Simulation summary

formula, space group, method, remark, result
L12 Ni3Pt, Pm-3m, DFT-LDA, -, cell volume V 45.15 Å³; number of atoms in the cell 4; volume per atom 11.29 Å³
CoAg3Cu2, C2/m, EAM (force field), -, cell volume V 176.4 Å³; number of atoms in the cell 12; volume per atom 14.70 Å³
Na3HgF7, P1, DFT (r2SCAN), -, cell volume V (Z = 1) 188.6 Å³; volume per atom 17.15 Å³
ScSiO2N, P63cm, DFT (r2SCAN), -, cell volume V 291.6 Å³; number of atoms in the cell 30; volume per atom 9.720 Å³
Ba2LaRh, P4/nmm, DFT (PBEsol), -, cell volume V 317.9 Å³; number of atoms in the cell 8
Sc2S3, R-3, DFT (PBEsol), -, cell volume V (hexagonal axes) 631.6 Å³; number of atoms in the cell 30; volume per atom 21.05 Å³
SrAg2SiS4, I-42m, hybrid DFT (HSE06), -, cell volume V 355.0 Å³; number of atoms in the cell 16
V2CGa, R-3m, SG4, -, "cell volume V (hexagonal axes, 12 atoms) 140.7 Å³"
YNiSiH, P4/nmm, DFT (r2SCAN), -, cell volume V (8 atoms) 109.4 Å³
PdCrO2, R-3m, LAK, -, cell volume V (hexagonal axes) 141.5 Å³; number of formula units Z 3
Co2CuGe2, Pmma, DFT (r2SCAN), -, cell volume V (10 atoms) 125.9 Å³; volume per atom 12.59 Å³
Be2GeSiAs2P2, P1, SCAN0, -, cell volume V 142.4 Å³; number of formula units Z 1; volume per atom 17.80 Å³
Li3LuBr6, R3, SevenNet-l3i5 (machine-learned potential), -, cell volume V (hexagonal axes) 787.6 Å³; number of formula units Z 3
LaYTc4Si4, P4/mmm, DFT (r2SCAN), -, cell volume V 177.7 Å³; number of atoms in the cell 10
cesium copper tribromide, C222_1, r2SCAN+rVV10, -, cell volume V 1192 Å³; number of atoms in the cell 40
CaMn2Si2N, I4/mmm, MACE-MPA-0 (machine-learned potential), not the ground state, cell volume V 167.4 Å³; number of formula units Z 2; volume per atom 13.95 Å³